Calculations on the point defect V_Be in Be1 Ge2 N4 Zn1 (I-4, #82) with r2SCAN with HSE06 band edges (remark: further charges may be stable) yield a zero phonon line (electron capture at charge -1) of 2.12 eV, a relaxation energy (electron capture at charge -1) of 0.23 eV, an emission peak if radiative (electron capture at charge -1) of 1.89 eV and an emission width at 300 K (electron capture at charge -1) of 0.26 eV.

With r2SCAN with HSE06 band edges, we obtain for the point defect Nb_Lu in scheelite LuNbO₄ (remark: further charges may be stable) a zero phonon line (hole capture at charge +1) of 3.42 eV, a relaxation energy (hole capture at charge +1) of 0.82 eV, a mean phonon energy (hole capture at charge +1) of 78 meV, a lower bound on the Huang Rhys factor (hole capture at charge +1) of 10.5, a classical barrier to nonradiative capture (hole capture at charge +1) of 2.08 eV and an emission peak if radiative (hole capture at charge +1) of 2.60 eV.

With r2SCAN with HSE06 band edges, we obtain for the point defect Mo_Tc in scheelite-type KTcO₄ (remark: further charges may be stable) a zero phonon line (electron capture at charge 0) of 2.01 eV, a relaxation energy (electron capture at charge 0) of 0.84 eV, a mean phonon energy (electron capture at charge 0) of 68 meV, a lower bound on the Huang Rhys factor (electron capture at charge 0) of 12.4, a classical barrier to nonradiative capture (electron capture at charge 0) of 0.40 eV and an emission peak if radiative (electron capture at charge 0) of 1.17 eV.

With r2SCAN+rVV10 with HSE06 band edges, we obtain for the point defect V_Al in chalcopyrite AgAlTe₂ a zero phonon line (electron capture at charge -1) of 1.24 eV, a relaxation energy (electron capture at charge -1) of 0.09 eV, an emission peak if radiative (electron capture at charge -1) of 1.15 eV and an emission width at 300 K (electron capture at charge -1) of 0.16 eV.

Calculations on the point defect O_Cl in Al3 Cl12 Dy1 (P3₁12, #151) (site 6c at 0.28 0.13 0.38) with r2SCAN+rVV10 with HSE06 band edges yield a zero phonon line (electron capture at charge 0) of 4.47 eV, a relaxation energy (electron capture at charge 0) of 1.32 eV, a mean phonon energy (electron capture at charge 0) of 38 meV, a lower bound on the Huang Rhys factor (electron capture at charge 0) of 35.1, a classical barrier to nonradiative capture (electron capture at charge 0) of 1.88 eV and an emission peak if radiative (electron capture at charge 0) of 3.15 eV.

With HSE06, we obtain for the point defect Mg_Sc in ordered Sc₀.₂₅Ga₀.₇₅N (Cm, #8) (remark: further charges may be stable) a zero phonon line (electron capture at charge 0) of 2.81 eV, a relaxation energy (electron capture at charge 0) of 0.57 eV, a mean phonon energy (electron capture at charge 0) of 63 meV, a lower bound on the Huang Rhys factor (electron capture at charge 0) of 9.1, a classical barrier to nonradiative capture (electron capture at charge 0) of 2.18 eV and an emission peak if radiative (electron capture at charge 0) of 2.24 eV.

Calculations on the point defect N_O in C₁₅H₁₀CdO₆ (P2/c, #13) (site 4g at 0.07 0.16 0.97) with r2SCAN+rVV10 with HSE06 band edges yield a zero phonon line (hole capture at charge -1) of 1.74 eV and a classical barrier to nonradiative capture (hole capture at charge -1) of 0.05 eV.

Calculations on the point defect V_O in rhombohedral LiNbO₃ (R3c, #161) with DD-RSH-CAM (remark: further charges may be stable) yield a zero phonon line (hole capture at charge +1) of 4.77 eV, a relaxation energy (hole capture at charge +1) of 1.21 eV, a mean phonon energy (hole capture at charge +1) of 78 meV, a lower bound on the Huang Rhys factor (hole capture at charge +1) of 15.6, a classical barrier to nonradiative capture (hole capture at charge +1) of 2.62 eV and an emission peak if radiative (hole capture at charge +1) of 3.56 eV.